Simulation summary

trigonal Pt$_{2}$LaMgP$_{2}$ in P-3m1, trigonal | DFT (r2SCAN) | bulk modulus B: 114 GPa
FeI2 in C2/m | r2SCAN+U+rVV10 | b-axis hole mass m$_{h}$,b: 0.55 m_0 | valence-band hole effective mass at an angle of 14° to a: 1.5 m_0 | effective hole mass along a direction tilted 14° from the normal to the a–b plane: 4.0 m_0
tetragonal Ti$_{4}$P$_{5}$ in I4/m, tetragonal | DFT (r2SCAN) | volume per atom: 16.7 Å^3/atom
cubic Al$_{2}$PtRu in Fm-3m, cubic, 99Ru Mössbauer effect | DFT (r2SCAN) | Ru isomer shift δ (vs. Ru metal): -0.56 mm/s | quadrupole coupling eQV_zz at the Ru site: 0.00 mm/s
tetragonal BiBa$_{5}$SbO$_{2}$ in P4/mmm, tetragonal, conduction electrons | HSE06+SOC | maximum S²σ/τ at room temperature: 2.5 ×10¹⁰ W/(m K² s) | maximum S²σ/τ at 600 K: 6.7 ×10¹⁰ W/(m K² s) | maximum S²σ/τ at 900 K: 12 ×10¹⁰ W/(m K² s)
monoclinic ScYGe$_{2}$O$_{7}$ in C2, monoclinic | DFT (r2SCAN) | minimum optical phonon frequency ω$_{min}$ at the Γ point (imaginary modes negative): 91.56 1/cm | direction-averaged optical dielectric constant: 3.468 | n$_{avg}$ (long-wavelength limit, mean over directions): 1.862
cubic HfMg$_{6}$O$_{8}$ in Fm-3m, cubic, at T = 300 K | DFT (r2SCAN) | median phonon MFP for thermal transport: 52 nm | median speed of heat-carrying phonons: 4.1 km/s | median relaxation time τ of the heat carriers: 9.3 ps
monoclinic C$_{10}$H$_{20}$CuN$_{2}$O$_{6}$ in P2$_{1}$/c, monoclinic | r2SCAN+rVV10 | E$_{f}$: -0.46 eV/atom
tetragonal InZn$_{3}$Zr$_{4}$ in P4/mmm, tetragonal | DFT (r2SCAN) | imaginary part of the interband dielectric function at 0.5 eV: 44 | imaginary part of the interband dielectric function at 0.75 eV: 40 | imaginary part of the interband dielectric function at 1 eV: 34 | imaginary part of the interband dielectric function at 1.25 eV: 26 | imaginary part of the interband dielectric function at 1.5 eV: 26 | imaginary part of the interband dielectric function at 2 eV: 24
SmNiSi3 in Cmmm, (131) surface | RPBE (remark: on (131), C next to Ni and Sm, H to Ni, Si and Sm) | final-state energy E$_{FS}$ for CH$_{4}$ dissociation (adjacent fragments, RPBE): 0.75 eV
rhombohedral ZnNi$_{4}$Ti$_{3}$ in R-3m, rhombohedral, (10-11) surface, outermost layer half a plane of Zn, subsurface Ni | DFT (r2SCAN) | vacuum work function: 4.15 eV
orthorhombic TiMnSr$_{4}$O$_{8}$ in Cmmm, orthorhombic | hybrid DFT (HSE06) | computed smallest direct gap: 3.27 eV
hexagonal CuY$_{3}$SiS$_{7}$ in P6$_{3}$, hexagonal, at T = 600 K | DFT (r2SCAN) | ω at 50% κ$_{ph}$ accumulation: 46 1/cm | ω at 90% κ$_{ph}$ accumulation: 121 1/cm
Ce2ThO6 in Immm | hybrid DFT (HSE06) | computed bandgap: 3.46 eV
tetragonal MnPb$_{2}$O$_{4}$ in P-42$_{1}$c, tetragonal | r2SCAN+U | E$_{f}$: -1.59 eV/atom
trigonal VMoSe$_{2}$Te$_{2}$ in P3m1, trigonal, Ta at the vanadium position, 1 in every 4 substituted | r2SCAN+rVV10 | electronic DOS in a window of about ±0.4 eV centered on the Fermi energy: 0.187 states/eV per atom | electron spin polarization in an energy window around E$_{F}$: -7.13 % | total spin magnetic moment of the cell: 3.865 μ_B | largest single-site spin moment (m$_{max}$): 1.281 μ_B
monoclinic ZnMg$_{3}$Ca$_{3}$ in P2$_{1}$/m, monoclinic | DFT (r2SCAN) | mean atoms-in-molecules (AIM) charge on Ca: 1.21 e | mean atoms-in-molecules (AIM) charge on Mg: -0.41 e | mean atoms-in-molecules (AIM) charge on Zn: -2.41 e
hexagonal Cd$_{4}$SrLi in P6/mmm, hexagonal | DFT (r2SCAN) | G: 14 GPa | tensile modulus: 36 GPa
TbZn12 in I4/mmm | DFT (r2SCAN) (remark: metallic, and in good metals electrons carry most of the heat) | bulk/shear modulus ratio: 1.55 | longitudinal sound velocity v$_{L}$: 4.71 km/s | shear wave velocity: 2.77 km/s | average elastic wave velocity v$_{m}$: 3.07 km/s | Debye temperature θ$_{D}$: 370 K | lower limit of lattice thermal conductivity: 0.93 W/mK
ZrSe3 in P21/m | r2SCAN and r2SCAN+rVV10 | high-frequency dielectric constant: 9.31 | lattice contribution to the permittivity ε$_{latt}$: 3.21 | index of refraction: 3.05 | n$_{max}$ − n$_{min}$: 0.826 | optical reflectivity at photon energies below E$_{g}$: 0.256 | high-frequency polarizability α$_{∞}$: 16.9 Å³ per formula unit
monoclinic Bi$_{2}$PdMg$_{8}$ in C2/m, monoclinic | DFT (r2SCAN) | hyperbolic window width: 0.00 eV | interband ε$_{2}$ averaged over 800–2500 nm: 35
monoclinic ScPdLaTe$_{3}$ in P2$_{1}$/m, monoclinic, hole-type charge carriers | r2SCAN+SOC (remark: The undoped crystal's own electrons and holes change the coefficient by 10 μV/K or more up to 10²⁰ per cm³ at 300 K, up to 10²⁰ at 600 K and up to 10²⁰ at 900 K, and the second set's often at heavier doping and lower temperature too. Those values, of which some even have their sign reversed, hang on the overlap, and on giving electrons and holes the same relaxation time. r2SCAN can close a real gap. HSE06 gives these bands no gap) | 600 K Seebeck coefficient when doped to 1e+18 carriers per cubic centimeter: -10 uV/K | 600 K Seebeck coefficient when doped to 1e+19 carriers per cubic centimeter: -8 uV/K | 600 K Seebeck coefficient when doped to 1e+20 carriers per cubic centimeter: 17 uV/K | 600 K Seebeck coefficient when doped to 1e+21 carriers per cubic centimeter: 17 uV/K
BaMg3GeN4 in Cm | DFT (r2SCAN) | main Raman peak position: 739 1/cm | strongest Raman peak area as % of total spectral area: 18 | Raman efficiency of the strongest peak: 210 ×10⁻⁹ per cm per sr | total Raman scattering efficiency: 1200 ×10⁻⁹ per cm per sr | mean ε$_{∞}$: 5.58
SrSc2O4 in Pnma, (410) surface | DFT (r2SCAN) | surface energy per unit area: 1.39 J/m²
CsV2OS2 in P4/mmm | DFT (r2SCAN) | visible transmittance T$_{vis}$ at a film thickness of 10 nm: 67 % | hyperbolic window width: 0.42 eV | interband ε$_{2}$ averaged over 800–2500 nm: 0.01
zinc oxide, In-S pair ($\mathrm{In_{Zn}}$–$\mathrm{S_{O}}$) | hybrid DFT (HSE06) | E$_{b}$ for Fermi energy at mid-gap (positive if bound): -0.10 eV | E$_{b}$ for Fermi energy at the conduction band edge (positive if bound): -0.10 eV | E$_{b}$ for neutral pair from neutral constituents (positive if bound): -0.10 eV
cubic thallium dodecahydro-closo-dodecaborate in Fm-3, cubic | DFT (r2SCAN) | bulk modulus B: 15 GPa
K3GaS3 in P21/c | r2SCAN+rVV10 | hole effective mass m$_{h}$* at 13° from [001]: 2.7 m_0 | b-axis hole mass m$_{h}$,b: 6.1 m_0 | hole effective mass at 13 degrees from the direction perpendicular to the bc plane: 13 m_0
monoclinic Y$_{15}$GdO$_{24}$ in C2, monoclinic | DFT (r2SCAN) | phonon cutoff frequency: 609 1/cm | frequency of the highest longitudinal optical (LO) mode at the Γ point: 607 1/cm | centroid of the phonon DOS: 318 1/cm | Debye characteristic temperature from the first moment of the phonon spectrum: 611 K | max. phononic bandgap width: 33 1/cm | zero-point energy correction: 59.2 meV atom⁻¹
tetragonal MgRbP in P4/nmm, tetragonal, at T = 300 K | r2SCAN+rVV10 | v$_{median}$ of heat carriers along the axis of smallest κ: 1.5 km/s | median phonon scattering time for heat-carrying modes in the direction of poorest heat conduction: 27 ps
tetragonal GeMoO$_{4}$ in I4$_{1}$md, tetragonal | r2SCAN+U and HSE06 | band center of the strongest IR absorption: 470 1/cm | intensity of the strongest IR band: 1746 km/mol | total integrated IR intensity: 6977 km/mol | highest polar LO phonon frequency: 769 1/cm
tetragonal Zn$_{5}$PdMg$_{2}$ in I4/mmm, tetragonal | DFT (r2SCAN) | Pd quadrupolar coupling magnitude: 17.0 MHz | highest NQR transition frequency for Pd: 5.11 MHz